Compound	Space group	Method	Modulus of rigidity [GPa]	Young's modulus [GPa]	Poisson's coefficient ν	Mass density [g/cm³]	Inverse volume compressibility [GPa]	Universal anisotropy
CuLaMgSi2	I-4m2	r²SCAN	55.6	137	0.23	4.92	85.5	0.11